Calculated properties

Task: estimate the DFT (r2SCAN) result for KMgHBr2 (No. 123).
Answer: conduction-band effective mass 0.34 m_0

Task: estimate the r²SCAN+U result for CsCe2Cl6 (No. 162).
Answer: conduction-band effective mass 8.80 m_0